{"compound": "UPt", "space_group": "Cmcm", "system": "+3.6% biaxial strain in the (001) plane, other dimensions held", "measured": "unstrained UPt (CrB type, Cmcm): saturation moment per atom 0.113 μB", "method": "PBEsol", "remark": "doubtful: a label or description may not fit the structure that was computed", "net magnetization [μB/atom]": 0.62}
{"compound": "cubic Sc2Ti2O7", "space_group": "Fd-3m", "method": "HSEsol", "net magnetization [μB/atom]": 0.00}